fergusonite yttrium niobate in C2/c, #15 / PBEsol / cell volume V (Z = 4) 290.0 Å³ / volume per atom 12.08 Å³
PtCoSi in P63/mmc / PBEsol / cell volume V (6 atoms) 73.73 Å³ / volume per atom 12.29 Å³
Ba3Sr in I4/mmm / LDA / unit cell volume 421.8 Å³ / number of formula units Z 2
SrMgAg in Pnma, #62 / PET-MAD-S 1.6 (machine-learned potential) / volume of the conventional unit cell 333.3 Å³ / number of atoms in the cell 12 / volume per atom 27.78 Å³
C$_{10}$H$_6$Br$_2$AuI$_4$N$_2$ in P$\bar{1}$, #2 / HSE06+D3(BJ) / cell volume 441.4 Å³ / number of formula units Z 1
diamond-cubic germanium / r2SCAN / volume of the unit cell 182.8 Å³ / number of atoms in the cell 8
B2 TiFe / LDA / conventional cell volume 24.03 Å³ / number of atoms in the cell 2 / volume per atom 12.01 Å³
C$_{10}$H$_{12}$N$_2$ in Cc, #9 / r²SCAN+rVV10 / conventional cell volume (Z = 4) 813.1 Å³
Ru$_2$GeZn in P4/mmm, #123 / HSE06 / cell volume V (4 atoms) 53.72 Å³
Sr$_3$NBi in P6$_3$/mmc, #194 / LDA / volume of the unit cell (10 atoms) 275.3 Å³ / volume per atom 27.53 Å³
HfO(C$_2$O$_4$) in C2/c, #15 / r²SCAN+rVV10 / unit cell volume 547.8 Å³ / number of formula units Z 4
NdOI in P4/nmm, #129 / r²SCAN+rVV10 / unit cell volume (6 atoms) 152.4 Å³
Ti$_3$GaC in Cmcm, #63 / HSE06 / volume of the conventional unit cell 278.0 Å³ / number of atoms in the cell 20 / volume per atom 13.90 Å³
Ti$_{10}$C$_9$N in P4/m, #83 / r2SCAN / unit cell volume (20 atoms) 201.2 Å³ / volume per atom 10.06 Å³
BaSbPO2 in P4/mmm / MACE-MPA-0 (machine-learned potential) / unit-cell volume 98.28 Å³ / number of formula units Z 1 / volume per atom 19.66 Å³
LiUO$_3$ in R3c, #161 / PBEsol / cell volume (hexagonal axes, 30 atoms) 377.3 Å³
berndtite (tin disulfide) in P$\bar{3}$m1, #164 / PBE+D3(BJ) / cell volume V (3 atoms) 67.55 Å³ / volume per atom 22.52 Å³
Cd$_2$Zn in C2/m, #12 / PBEsol / unit cell volume 114.7 Å³ / number of formula units Z 2
YCo2Si2 in I4/mmm / PET-OMat-S (machine-learned potential) / volume of the unit cell (Z = 2) 146.4 Å³
cubic zinc selenide / PBEsol / unit cell volume 179.3 Å³ / number of formula units Z 4
BaAu$_2$Bi$_4$ in P4$_2$/mnm, #136 / r²SCAN+rVV10 / cell volume V (Z = 2) 411.9 Å³
Zr4C2PSe in P-6m2 / BEEF-vdW / volume of the conventional unit cell (8 atoms) 129.7 Å³
ScB$_3$N$_4$ in P$\bar{4}$3m, #215 / PBEsol / volume of the unit cell 61.63 Å³ / number of atoms in the cell 8 / volume per atom 7.704 Å³
Hg$_4$S$_3$Te in P3m1, #156 / Stillinger-Weber (force field) / cell volume V 215.5 Å³ / number of formula units Z 1 / volume per atom 26.93 Å³